aluminum tantalum oxide (AlTa₂O₆) in P4₂/mnm, (110)-oriented surface, against: water by HSE06, as a correction to r2SCAN => surface ionization potential from the HSE06 hybrid functional 4.66 eV, E_vac − EC (HSE06) 3.18 eV
cadmium beryllium telluride (CdBe₄Te₅) in I-4, (312)-oriented surface by HSE06, as a correction to r2SCAN+rVV10 => surface ionization potential from the HSE06 hybrid functional 5.63 eV, electron affinity χ of the lowest-energy surface calculated with HSE06 2.88 eV
zircon-type ScVO₄(100) surface by HSE06, as a correction to r2SCAN+rVV10 => surface ionization potential from the HSE06 hybrid functional 8.97 eV, electron affinity χ of the lowest-energy surface calculated with HSE06 4.80 eV
nickel tin chloride (NiSnCl₆) in P-31c, (0001)-oriented surface by HSE06, as a correction to r2SCAN+rVV10 => surface ionization potential from the HSE06 hybrid functional 8.56 eV, electron affinity χ of the lowest-energy surface calculated with HSE06 4.43 eV